Calculated properties

formula	space group	method	result
SrTi₃N	P4/mmm	r2SCAN meta-GGA	unit cell volume 88.25 Å³; number of formula units Z 1
Ti3Pt3Ge2Si	I-4m2	DFT (PBEsol)	cell volume V (18 atoms) 307.0 Å³